Calculated properties

DFT (PBE) run on lead(II) phosphate (Pb3(PO4)2) (C2/m) finished: net magnetic moment = 0.00 μB per formula unit
PBEsol+SOC run on Gd6As2PSb3 (C2/m) (remark: another spin order may be lower) finished: net moment per formula unit = 41.57 μB
r2SCAN meta-GGA run on Zr4IrCu (P4/mmm) finished: magnetic moment = 0.1 μB per formula unit
r2SCAN meta-GGA run on Sc3Zr2In3 (Immm) finished: total spin moment per formula unit = 0.00 μB